1. Mg3Ru2PdSn3 (P-62m): r2SCAN meta-GGA (remark: metallic, and in good metals electrons carry most of the heat) bulk over shear modulus 2.39, longitudinal sound speed 4.79 km/s, transverse sound speed 2.48 km/s, mean sound speed 2.78 km/s, Debye temperature 318 K, minimum lattice thermal conductivity 0.80 W/(m K)
2. Li3Sr3Ni4N4 (Immm): r2SCAN meta-GGA (remark: metallic, and in good metals electrons carry most of the heat) bulk over shear modulus 2.02, longitudinal sound speed 5.54 km/s, transverse sound speed 3.02 km/s, mean sound speed 3.37 km/s, Debye temperature 392 K, minimum lattice thermal conductivity 0.99 W/(m K)
3. Tb2Mo3Si4 (P21/c): r2SCAN meta-GGA (remark: metallic, and in good metals electrons carry most of the heat) bulk over shear modulus 1.57, longitudinal sound speed 6.21 km/s, transverse sound speed 3.65 km/s, mean sound speed 4.04 km/s, Debye temperature 470 K, minimum lattice thermal conductivity 1.1 W/(m K)
4. ScAu4Si2 (Cmmm): r2SCAN meta-GGA (remark: metallic, and in good metals electrons carry most of the heat) bulk over shear modulus 5.88, longitudinal sound speed 3.61 km/s, transverse sound speed 1.34 km/s, mean sound speed 1.52 km/s, Debye temperature 174 K, minimum lattice thermal conductivity 0.52 W/(m K)
5. YAu2Al3 (C2/m): r2SCAN meta-GGA (remark: metallic, and in good metals electrons carry most of the heat) bulk over shear modulus 2.34, longitudinal sound speed 4.62 km/s, transverse sound speed 2.41 km/s, mean sound speed 2.69 km/s, Debye temperature 301 K, minimum lattice thermal conductivity 0.74 W/(m K)
6. TiV5 (P-1): r2SCAN meta-GGA (remark: metallic, and in good metals electrons carry most of the heat) bulk over shear modulus 2.54, longitudinal sound speed 6.03 km/s, transverse sound speed 3.06 km/s, mean sound speed 3.43 km/s, Debye temperature 424 K, minimum lattice thermal conductivity 1.2 W/(m K)
7. Y6SiS5 (C2/m): r2SCAN meta-GGA (remark: metallic, and in good metals electrons carry most of the heat) bulk over shear modulus 1.61, longitudinal sound speed 6.02 km/s, transverse sound speed 3.51 km/s, mean sound speed 3.89 km/s, Debye temperature 414 K, minimum lattice thermal conductivity 0.93 W/(m K)
8. NiPSe3 (R-3): r2SCAN+rVV10 bulk over shear modulus 1.63, longitudinal sound speed 3.58 km/s, transverse sound speed 2.08 km/s, mean sound speed 2.30 km/s, Debye temperature 247 K, minimum lattice thermal conductivity 0.56 W/(m K)
9. Y2MnGe3 (Pmm2): r2SCAN meta-GGA (remark: metallic, and in good metals electrons carry most of the heat) bulk over shear modulus 1.86, longitudinal sound speed 4.78 km/s, transverse sound speed 2.68 km/s, mean sound speed 2.98 km/s, Debye temperature 322 K, minimum lattice thermal conductivity 0.74 W/(m K)
10. LaNiB4 (I4/mmm): r2SCAN meta-GGA (remark: metallic, and in good metals electrons carry most of the heat) bulk over shear modulus 1.25, longitudinal sound speed 7.84 km/s, transverse sound speed 4.88 km/s, mean sound speed 5.38 km/s, Debye temperature 722 K, minimum lattice thermal conductivity 2.0 W/(m K)
11. PdPt2Ga6 (P-3m1): r2SCAN meta-GGA (remark: metallic, and in good metals electrons carry most of the heat) bulk over shear modulus 5.87, longitudinal sound speed 3.99 km/s, transverse sound speed 1.49 km/s, mean sound speed 1.69 km/s, Debye temperature 194 K, minimum lattice thermal conductivity 0.58 W/(m K)
12. Sc2MoCr (P4mm): r2SCAN meta-GGA (remark: metallic, and in good metals electrons carry most of the heat) bulk over shear modulus 1.77, longitudinal sound speed 5.03 km/s, transverse sound speed 2.85 km/s, mean sound speed 3.17 km/s, Debye temperature 356 K, minimum lattice thermal conductivity 0.85 W/(m K)
13. ErPS4 (I41/acd): r2SCAN meta-GGA bulk over shear modulus 1.78, longitudinal sound speed 4.52 km/s, transverse sound speed 2.56 km/s, mean sound speed 2.84 km/s, Debye temperature 300 K, minimum lattice thermal conductivity 0.67 W/(m K)
14. Sr2MgZn4Si3 (P-4m2): r2SCAN meta-GGA (remark: metallic, and in good metals electrons carry most of the heat) bulk over shear modulus 1.34, longitudinal sound speed 5.31 km/s, transverse sound speed 3.25 km/s, mean sound speed 3.59 km/s, Debye temperature 395 K, minimum lattice thermal conductivity 0.90 W/(m K)
15. Sc8RhSn2 (Immm): r2SCAN meta-GGA (remark: metallic, and in good metals electrons carry most of the heat) bulk over shear modulus 1.84, longitudinal sound speed 5.16 km/s, transverse sound speed 2.90 km/s, mean sound speed 3.23 km/s, Debye temperature 341 K, minimum lattice thermal conductivity 0.77 W/(m K)
16. SrBi2InO6 (R3): r2SCAN meta-GGA (remark: metallic, and in good metals electrons carry most of the heat) bulk over shear modulus 3.98, longitudinal sound speed 4.43 km/s, transverse sound speed 1.92 km/s, mean sound speed 2.17 km/s, Debye temperature 259 K, minimum lattice thermal conductivity 0.74 W/(m K)
17. Pd5Zn4Al (P4/mmm): r2SCAN meta-GGA (remark: metallic, and in good metals electrons carry most of the heat) bulk over shear modulus 3.14, longitudinal sound speed 4.85 km/s, transverse sound speed 2.29 km/s, mean sound speed 2.58 km/s, Debye temperature 319 K, minimum lattice thermal conductivity 0.90 W/(m K)
18. Ca2SnS4 (Pbam): r2SCAN meta-GGA bulk over shear modulus 1.87, longitudinal sound speed 5.54 km/s, transverse sound speed 3.10 km/s, mean sound speed 3.45 km/s, Debye temperature 362 K, minimum lattice thermal conductivity 0.81 W/(m K)
19. La3Ag2In (P4/mmm): r2SCAN meta-GGA (remark: metallic, and in good metals electrons carry most of the heat) bulk over shear modulus 2.94, longitudinal sound speed 3.27 km/s, transverse sound speed 1.58 km/s, mean sound speed 1.78 km/s, Debye temperature 173 K, minimum lattice thermal conductivity 0.38 W/(m K)
20. BaSr2SnO (P4/mmm): r2SCAN+rVV10 (remark: metallic, and in good metals electrons carry most of the heat) bulk over shear modulus 1.33, longitudinal sound speed 4.28 km/s, transverse sound speed 2.62 km/s, mean sound speed 2.89 km/s, Debye temperature 281 K, minimum lattice thermal conductivity 0.56 W/(m K)
21. MgCoRuSn (F-43m): r2SCAN meta-GGA (remark: metallic, and in good metals electrons carry most of the heat) bulk over shear modulus 1.63, longitudinal sound speed 5.43 km/s, transverse sound speed 3.15 km/s, mean sound speed 3.50 km/s, Debye temperature 422 K, minimum lattice thermal conductivity 1.1 W/(m K)
22. V3Mo6Cr2 (C2/m): r2SCAN meta-GGA (remark: metallic, and in good metals electrons carry most of the heat) bulk over shear modulus 1.96, longitudinal sound speed 6.24 km/s, transverse sound speed 3.44 km/s, mean sound speed 3.83 km/s, Debye temperature 468 K, minimum lattice thermal conductivity 1.2 W/(m K)
23. Ca2Sc2Ge2O (I4/mmm): r2SCAN meta-GGA (remark: metallic, and in good metals electrons carry most of the heat) bulk over shear modulus 1.34, longitudinal sound speed 6.21 km/s, transverse sound speed 3.80 km/s, mean sound speed 4.19 km/s, Debye temperature 455 K, minimum lattice thermal conductivity 1.0 W/(m K)
24. Ti3AuC (Cmcm): r2SCAN meta-GGA (remark: metallic, and in good metals electrons carry most of the heat) bulk over shear modulus 2.02, longitudinal sound speed 5.90 km/s, transverse sound speed 3.23 km/s, mean sound speed 3.60 km/s, Debye temperature 439 K, minimum lattice thermal conductivity 1.2 W/(m K)
25. LiGaCl4 (P21/c): r2SCAN meta-GGA bulk over shear modulus 1.53, longitudinal sound speed 2.79 km/s, transverse sound speed 1.65 km/s, mean sound speed 1.82 km/s, Debye temperature 186 K, minimum lattice thermal conductivity 0.40 W/(m K)
26. C18H10Cl2N2O2 (P-1): r2SCAN+rVV10 bulk over shear modulus 2.14, longitudinal sound speed 4.16 km/s, transverse sound speed 2.23 km/s, mean sound speed 2.50 km/s, Debye temperature 343 K, minimum lattice thermal conductivity 1.0 W/(m K)
27. Cs2MoCl6 (Fm-3m): r2SCAN+U+rVV10 bulk over shear modulus 2.73, longitudinal sound speed 2.58 km/s, transverse sound speed 1.28 km/s, mean sound speed 1.44 km/s, Debye temperature 139 K, minimum lattice thermal conductivity 0.30 W/(m K)
28. ZrPtIn (P-62m): r2SCAN meta-GGA (remark: metallic, and in good metals electrons carry most of the heat) bulk over shear modulus 2.33, longitudinal sound speed 4.61 km/s, transverse sound speed 2.41 km/s, mean sound speed 2.69 km/s, Debye temperature 298 K, minimum lattice thermal conductivity 0.72 W/(m K)
29. NiMnN2 (I-42d): r2SCAN meta-GGA (remark: metallic, and in good metals electrons carry most of the heat) bulk over shear modulus 3.84, longitudinal sound speed 6.47 km/s, transverse sound speed 2.84 km/s, mean sound speed 3.21 km/s, Debye temperature 440 K, minimum lattice thermal conductivity 1.4 W/(m K)
30. Cs2Mn(SO4)F3 (P21/c): r2SCAN+U bulk over shear modulus 2.35, longitudinal sound speed 3.41 km/s, transverse sound speed 1.78 km/s, mean sound speed 1.99 km/s, Debye temperature 225 K, minimum lattice thermal conductivity 0.56 W/(m K)
31. V2Cr6Mn (C2/m): r2SCAN meta-GGA (remark: metallic, and in good metals electrons carry most of the heat) bulk over shear modulus 1.15, longitudinal sound speed 6.04 km/s, transverse sound speed 3.83 km/s, mean sound speed 4.21 km/s, Debye temperature 533 K, minimum lattice thermal conductivity 1.4 W/(m K)
32. Ca2Pt3Si5 (Ibam): r2SCAN meta-GGA (remark: metallic, and in good metals electrons carry most of the heat) bulk over shear modulus 2.56, longitudinal sound speed 5.08 km/s, transverse sound speed 2.58 km/s, mean sound speed 2.89 km/s, Debye temperature 333 K, minimum lattice thermal conductivity 0.85 W/(m K)